Computed values

* BaCuZn [C2/m]: r2SCAN density of states at the Fermi level 0.60 per eV per atom
* Pt3Ge2 [Pnma, orthorhombic]: r2SCAN density of states at the Fermi level 0.30 per eV per atom
* Nb2VSi2 [P4/mbm]: r2SCAN density of states at the Fermi level 0.40 per eV per atom
* LaAg2SnSi [I4mm]: r2SCAN density of states at the Fermi level 0.24 per eV per atom
* Mg6RuGa2 [P-62m, hexagonal]: r2SCAN density of states at the Fermi level 0.28 per eV per atom
* La3NiPt2ZnSn2 [Amm2]: r2SCAN density of states at the Fermi level 0.64 per eV per atom
* Ca3Mg3Zn2 [P-62m, hexagonal]: r2SCAN density of states at the Fermi level 0.70 per eV per atom
* Y2AuGa [P4/mmm, tetragonal]: r2SCAN density of states at the Fermi level 0.48 per eV per atom
* Ca2RhSb2 [C2/m, monoclinic]: r2SCAN+rVV10 density of states at the Fermi level 0.44 per eV per atom
* Ba2MgRh4Sn3 [P-4m2]: r2SCAN density of states at the Fermi level 0.46 per eV per atom
* HoPdGa2 [Cmcm, orthorhombic]: r2SCAN density of states at the Fermi level 0.37 per eV per atom
* Sr3Ir2In3 [C2/m, monoclinic]: r2SCAN density of states at the Fermi level 0.42 per eV per atom